{"compound": "spinel zinc rhodium oxide", "system": "V_O", "method": "r2SCAN with HSE06 band edges", "zero phonon line (hole capture at charge -1) [eV]": 2.32, "relaxation energy (hole capture at charge -1) [eV]": 0.40, "mean phonon energy (hole capture at charge -1) [meV]": 43, "lower bound on the Huang Rhys factor (hole capture at charge -1)": 9.2, "classical barrier to nonradiative capture (hole capture at charge -1) [eV]": 2.30, "emission peak if radiative (hole capture at charge -1) [eV]": 1.92}
{"compound": "copper(I) tetrabromoaluminate (CuAlBr4)", "space_group": "P-42c", "system": "Si_Al", "method": "r2SCAN+rVV10 with HSE06 band edges", "zero phonon line (hole capture at charge 0) [eV]": 2.13, "relaxation energy (hole capture at charge 0) [eV]": 1.03, "mean phonon energy (hole capture at charge 0) [meV]": 16, "lower bound on the Huang Rhys factor (hole capture at charge 0)": 64.4, "classical barrier to nonradiative capture (hole capture at charge 0) [eV]": 0.29, "emission peak if radiative (hole capture at charge 0) [eV]": 1.10}
{"compound": "ordered Mg0.2Zn0.8S", "space_group": "P3m1", "system": "Zn_S, 1b position, fractional coordinates 1/3, 2/3, 0.82", "method": "r2SCAN with HSE06 band edges", "zero phonon line (electron capture at charge +2) [eV]": 1.77, "relaxation energy (electron capture at charge +2) [eV]": 0.76, "mean phonon energy (electron capture at charge +2) [meV]": 25, "lower bound on the Huang Rhys factor (electron capture at charge +2)": 30.1, "classical barrier to nonradiative capture (electron capture at charge +2) [eV]": 0.33, "emission peak if radiative (electron capture at charge +2) [eV]": 1.00}
{"compound": "CsOH·2H2O", "space_group": "Pca2_1", "system": "Pr_Cs, Wyckoff position 4a (0.08, 0.06, 0)", "method": "r2SCAN with HSE06 band edges", "remark": "further charges may be stable", "zero phonon line (hole capture at charge 0) [eV]": 5.32, "relaxation energy (hole capture at charge 0) [eV]": 0.89, "mean phonon energy (hole capture at charge 0) [meV]": 145, "classical barrier to nonradiative capture (hole capture at charge 0) [eV]": 5.53, "emission peak if radiative (hole capture at charge 0) [eV]": 4.43}
{"compound": "In2AlAs3", "space_group": "I-4m2", "system": "O_As, Wyck. 4f, x/a = 0, y/b = 0.5, z/c = 0.57", "method": "r2SCAN+rVV10 with HSE06 band edges", "zero phonon line (electron capture at charge 0) [eV]": 0.67, "relaxation energy (electron capture at charge 0) [eV]": 0.61, "mean phonon energy (electron capture at charge 0) [meV]": 21, "lower bound on the Huang Rhys factor (electron capture at charge 0)": 29.5, "classical barrier to nonradiative capture (electron capture at charge 0) [eV]": 0.00}
{"compound": "orthorhombic beryllium silicon nitride", "space_group": "Pna2_1", "system": "Fe_Be", "method": "r2SCAN with HSE06 band edges", "zero phonon line (electron capture at charge +1) [eV]": 3.79, "relaxation energy (electron capture at charge +1) [eV]": 0.57, "mean phonon energy (electron capture at charge +1) [meV]": 106, "lower bound on the Huang Rhys factor (electron capture at charge +1)": 5.4, "classical barrier to nonradiative capture (electron capture at charge +1) [eV]": 4.52, "emission peak if radiative (electron capture at charge +1) [eV]": 3.21}
{"compound": "magnesium cyanamide (MgCN2)", "space_group": "R-3m", "system": "N_i", "method": "r2SCAN with HSE06 band edges", "zero phonon line (electron capture at charge 0) [eV]": 2.63, "relaxation energy (electron capture at charge 0) [eV]": 1.37, "emission peak if radiative (electron capture at charge 0) [eV]": 1.26, "emission width at 300 K (electron capture at charge 0) [eV]": 0.93}
{"compound": "LaAg3P2S8", "space_group": "C2/c", "system": "As on S's site, site 8f at 0.13 0.05 0.02", "method": "r2SCAN with HSE06 band edges", "zero phonon line (electron capture at charge 0) [eV]": 1.64, "relaxation energy (electron capture at charge 0) [eV]": 0.31, "mean phonon energy (electron capture at charge 0) [meV]": 38, "emission peak if radiative (electron capture at charge 0) [eV]": 1.34, "emission width at 300 K (electron capture at charge 0) [eV]": 0.32}
{"compound": "SrZnPF", "space_group": "P4/nmm", "system": "Zn on Sr's site", "method": "r2SCAN with HSE06 band edges", "zero phonon line (hole capture at charge -1) [eV]": 1.06, "relaxation energy (hole capture at charge -1) [eV]": 0.39, "mean phonon energy (hole capture at charge -1) [meV]": 26, "lower bound on the Huang Rhys factor (hole capture at charge -1)": 15.3, "classical barrier to nonradiative capture (hole capture at charge -1) [eV]": 0.29, "emission peak if radiative (hole capture at charge -1) [eV]": 0.67}
{"compound": "Mg4Sb2O9", "space_group": "P-3c1", "system": "O vacancy, site 6f at 0.29 0 0.25", "method": "r2SCAN with HSE06 band edges", "zero phonon line (hole capture at charge +1) [eV]": 2.76, "relaxation energy (hole capture at charge +1) [eV]": 1.38, "mean phonon energy (hole capture at charge +1) [meV]": 54, "lower bound on the Huang Rhys factor (hole capture at charge +1)": 25.5, "classical barrier to nonradiative capture (hole capture at charge +1) [eV]": 0.34, "emission peak if radiative (hole capture at charge +1) [eV]": 1.37}
{"compound": "cesium hexachlorogermanate (Cs2GeCl6)", "space_group": "Fm-3m", "system": "As_Ge", "method": "r2SCAN+rVV10 with HSE06 band edges", "zero phonon line (electron capture at charge +1) [eV]": 2.20, "relaxation energy (electron capture at charge +1) [eV]": 0.81, "mean phonon energy (electron capture at charge +1) [meV]": 36, "lower bound on the Huang Rhys factor (electron capture at charge +1)": 22.3, "classical barrier to nonradiative capture (electron capture at charge +1) [eV]": 0.59, "emission peak if radiative (electron capture at charge +1) [eV]": 1.39}
{"compound": "zinc-blende GaP", "space_group": "F-43m", "system": "Si on Ga's site", "method": "r2SCAN with HSE06 band edges", "zero phonon line (hole capture at charge 0) [eV]": 2.01, "relaxation energy (hole capture at charge 0) [eV]": 0.17, "mean phonon energy (hole capture at charge 0) [meV]": 37, "lower bound on the Huang Rhys factor (hole capture at charge 0)": 4.5, "classical barrier to nonradiative capture (hole capture at charge 0) [eV]": 5.03, "emission peak if radiative (hole capture at charge 0) [eV]": 1.84}
{"compound": "Ga2AlN3", "space_group": "Imm2", "system": "Gd_Ga", "method": "r2SCAN with HSE06 band edges", "zero phonon line (electron capture at charge +1) [eV]": 3.50, "relaxation energy (electron capture at charge +1) [eV]": 0.55, "mean phonon energy (electron capture at charge +1) [meV]": 61, "lower bound on the Huang Rhys factor (electron capture at charge +1)": 9.0, "classical barrier to nonradiative capture (electron capture at charge +1) [eV]": 3.93, "emission peak if radiative (electron capture at charge +1) [eV]": 2.95}
{"compound": "Sr2InTaO6", "space_group": "C2/m", "system": "V_Ta", "method": "r2SCAN with HSE06 band edges", "remark": "further charges may be stable", "zero phonon line (electron capture at charge -4) [eV]": 3.31, "relaxation energy (electron capture at charge -4) [eV]": 1.06, "mean phonon energy (electron capture at charge -4) [meV]": 51, "classical barrier to nonradiative capture (electron capture at charge -4) [eV]": 1.20, "emission peak if radiative (electron capture at charge -4) [eV]": 2.25, "emission width at 300 K (electron capture at charge -4) [eV]": 0.63}
{"compound": "tetragonal zirconium dioxide", "system": "Ru_Zr", "method": "DFT-HSE06", "remark": "further charges may be stable", "zero phonon line (electron capture at charge 0) [eV]": 2.88, "relaxation energy (electron capture at charge 0) [eV]": 1.36, "mean phonon energy (electron capture at charge 0) [meV]": 62, "lower bound on the Huang Rhys factor (electron capture at charge 0)": 21.9, "classical barrier to nonradiative capture (electron capture at charge 0) [eV]": 0.43, "emission peak if radiative (electron capture at charge 0) [eV]": 1.53}
{"compound": "CsNaTiO3", "space_group": "Cmcm", "system": "H_i", "method": "r2SCAN with HSE06 band edges", "zero phonon line (hole capture at charge 0) [eV]": 3.90, "relaxation energy (hole capture at charge 0) [eV]": 0.92, "mean phonon energy (hole capture at charge 0) [meV]": 72, "lower bound on the Huang Rhys factor (hole capture at charge 0)": 12.8, "classical barrier to nonradiative capture (hole capture at charge 0) [eV]": 2.43, "emission peak if radiative (hole capture at charge 0) [eV]": 2.98}
{"compound": "MgZnSeS", "space_group": "R3m", "system": "V_Zn", "method": "r2SCAN with HSE06 band edges", "remark": "further charges may be stable", "zero phonon line (electron capture at charge -1) [eV]": 1.49, "relaxation energy (electron capture at charge -1) [eV]": 0.44, "mean phonon energy (electron capture at charge -1) [meV]": 24, "lower bound on the Huang Rhys factor (electron capture at charge -1)": 18.6, "classical barrier to nonradiative capture (electron capture at charge -1) [eV]": 0.61, "emission peak if radiative (electron capture at charge -1) [eV]": 1.04}
{"compound": "aluminium vanadate (AlVO4)", "space_group": "C2/m", "system": "interstitial vanadium", "method": "r2SCAN with HSE06 band edges", "remark": "further charges may be stable", "zero phonon line (hole capture at charge +2) [eV]": 2.27, "relaxation energy (hole capture at charge +2) [eV]": 0.52, "mean phonon energy (hole capture at charge +2) [meV]": 87, "lower bound on the Huang Rhys factor (hole capture at charge +2)": 6.0, "classical barrier to nonradiative capture (hole capture at charge +2) [eV]": 1.48, "emission peak if radiative (hole capture at charge +2) [eV]": 1.75}
{"compound": "ScWN3", "space_group": "P2_1/m", "system": "O_N, Wyckoff position 2e at (0.21, 0.25, 0.61)", "method": "r2SCAN with HSE06 band edges", "zero phonon line (hole capture at charge 0) [eV]": 2.17, "relaxation energy (hole capture at charge 0) [eV]": 0.35, "mean phonon energy (hole capture at charge 0) [meV]": 82, "lower bound on the Huang Rhys factor (hole capture at charge 0)": 4.3, "classical barrier to nonradiative capture (hole capture at charge 0) [eV]": 2.38, "emission peak if radiative (hole capture at charge 0) [eV]": 1.82}
{"compound": "strontium zinc tungstate (Sr2ZnWO6)", "space_group": "P2_1/c", "system": "Al_Zn", "method": "r2SCAN with HSE06 band edges", "remark": "further charges may be stable; The perfect crystal gains by a distortion that a defect or a carrier set off in another calculation, so it is probably unstable at 0 K, and these numbers are for the undistorted form", "zero phonon line (hole capture at charge 0) [eV]": 3.74, "relaxation energy (hole capture at charge 0) [eV]": 0.89, "mean phonon energy (hole capture at charge 0) [meV]": 79, "lower bound on the Huang Rhys factor (hole capture at charge 0)": 11.3, "classical barrier to nonradiative capture (hole capture at charge 0) [eV]": 2.27, "emission peak if radiative (hole capture at charge 0) [eV]": 2.85}
{"compound": "Na2Li(NH2)3", "space_group": "P42/m", "system": "H vacancy, site 8k at 0.24 0.31 0.43", "method": "r2SCAN with HSE06 band edges", "zero phonon line (hole capture at charge -1) [eV]": 2.19, "relaxation energy (hole capture at charge -1) [eV]": 1.30, "mean phonon energy (hole capture at charge -1) [meV]": 55, "lower bound on the Huang Rhys factor (hole capture at charge -1)": 23.5, "classical barrier to nonradiative capture (hole capture at charge -1) [eV]": 0.15, "emission peak if radiative (hole capture at charge -1) [eV]": 0.88}
{"compound": "La2Cu2O2TeS", "space_group": "P4mm", "system": "V_O", "method": "r2SCAN with HSE06 band edges", "remark": "further charges may be stable", "zero phonon line (hole capture at charge 0) [eV]": 1.60, "relaxation energy (hole capture at charge 0) [eV]": 0.25, "mean phonon energy (hole capture at charge 0) [meV]": 39, "lower bound on the Huang Rhys factor (hole capture at charge 0)": 6.5, "classical barrier to nonradiative capture (hole capture at charge 0) [eV]": 1.78, "emission peak if radiative (hole capture at charge 0) [eV]": 1.35}
{"compound": "RuSe2", "space_group": "Pa-3", "system": "O on Se's site", "method": "r2SCAN with HSE06 band edges", "remark": "further charges may be stable", "zero phonon line (electron capture at charge +1) [eV]": 0.90, "relaxation energy (electron capture at charge +1) [eV]": 0.58, "mean phonon energy (electron capture at charge +1) [meV]": 24, "lower bound on the Huang Rhys factor (electron capture at charge +1)": 24.0, "classical barrier to nonradiative capture (electron capture at charge +1) [eV]": 0.04}
{"compound": "wolframite indium tantalate", "system": "In_i", "method": "r2SCAN with HSE06 band edges", "remark": "further charges may be stable", "zero phonon line (hole capture at charge +1) [eV]": 3.56, "relaxation energy (hole capture at charge +1) [eV]": 1.10, "mean phonon energy (hole capture at charge +1) [meV]": 61, "lower bound on the Huang Rhys factor (hole capture at charge +1)": 18.0, "classical barrier to nonradiative capture (hole capture at charge +1) [eV]": 1.37, "emission peak if radiative (hole capture at charge +1) [eV]": 2.45}